With r2SCAN, we obtain for the (10-10) surface of Al3Cu2NiY3 (P-62m) (12.0 Å thin film) a mean distance to the nearest neighbour of 2.656 Å, a distance between the film's outermost nuclei of 10.72 Å and a shortest distance between two atoms of 2.532 Å.

With r2SCAN, we obtain for Al2CO (P-4m2) a mean phonon frequency (Al) of 385 cm-1, a mean phonon frequency (C) of 695 cm-1 and a mean phonon frequency (O) of 433 cm-1.

With r2SCAN, we obtain for Mg4V2O9 (P-3c1) an energy of formation of -2.79 eV per atom.

With r2SCAN, we obtain for La3Rh2Y2 (C2/m) an absorption of a small sphere in water (400 to 700 nm) of 18 μm²/μm³ and an absorption of a small sphere in water (700 to 1350 nm) of 5.4 μm²/μm³.

Calculations on C30H34O2 (P-1) with r²SCAN+rVV10 yield a field gradient Vzz (O) of -18.9 ×10²¹ V/m², a field gradient's asymmetry (O) of 0.31, a quadrupole coupling size (O) of 11.7 MHz and a highest NQR line (O) of 3.45 MHz.

With r²SCAN + spin-orbit coupling, we obtain for holes in Ga3AsTeSe2 (Cm) (remark: The undoped crystal's own electrons and holes change the coefficient by 10 μV/K or more up to 10¹⁸ per cm³ at 600 K and up to 10¹⁹ at 900 K, and the second set's often at heavier doping and lower temperature too. Those values, of which some even have their sign reversed, hang on the gap, and on giving electrons and holes the same relaxation time. r2SCAN usually makes a gap too narrow. HSE06 gives these bands a gap of 0.85 eV) a Seebeck coefficient at 900 K (doping 1e+18 per cm³) of -103 μV/K, a Seebeck coefficient at 900 K (doping 1e+19 per cm³) of 302 μV/K, a Seebeck coefficient at 900 K (doping 1e+20 per cm³) of 232 μV/K and a Seebeck coefficient at 900 K (doping 1e+21 per cm³) of 76 μV/K.

Calculations on HfHo2Rb2S6 (C2/m) with r²SCAN+rVV10 shifted to the HSE06 gap yield a refractive index at 589 nm (perpendicular to the ab plane) of 2.20, a refractive index at 589 nm (along a) of 2.39 and a refractive index at 589 nm (along b) of 2.39.

Calculations on Ga2Ni2Si (P-3m1) with r2SCAN yield a nearest neighbours (Ni–Si) of 2.36 Å and a nearest neighbours (Ni–Ga) of 2.44 Å.

With r2SCAN, we obtain for Hf2PtZn (P4/mmm) a states at the Fermi level per eV per atom of its element (Hf 5d) of 0.93, a states at the Fermi level per eV per atom of its element (Pt 5d) of 0.35 and a states at the Fermi level per eV per atom of its element (Zn 3d) of 0.013.

Calculations on Ti3VB4 (Cm) (-0.75% uniaxial strain along [100]) with PBEsol yield a density of states within about 0.2 eV of the Fermi level of 0.492 states/eV per atom, an energy relative to the unstrained cell of 0.914 meV/atom and a uniaxial stress, positive in tension of -3.015 GPa.

With r2SCAN, we obtain for Mg8IrBi2 (C2/m) an electrons per atom (filled shells, Ir 5d) of 8.8, a band centre from the Fermi level (filled shells, Ir 5d) of -2.69 eV, an electrons per atom (filled shells, Bi 6s) of 1.9, a band centre from the Fermi level (filled shells, Bi 6s) of -11.76 eV, an electrons per atom (filled shells, Bi 6p) of 4.8 and a band centre from the Fermi level (filled shells, Bi 6p) of -3.33 eV.

With r2SCAN, we obtain for a neutral scandium vacancy (V_Sc) (12-fold site) in OSc2Y2 (P4/mmm) (30-atom supercell, elemental reference states) a defect formation energy of 1.81 eV.